Calculated properties

r2SCAN+rVV10 predicts that CaLaIrI [P-3m1] has a conventional cell volume (8 atoms) of 238.8 Å³.

DFT-PBEsol gives Ti4IrAu [P4/mmm] a conventional cell volume of 94.69 Å³ and a number of atoms in the cell of 6.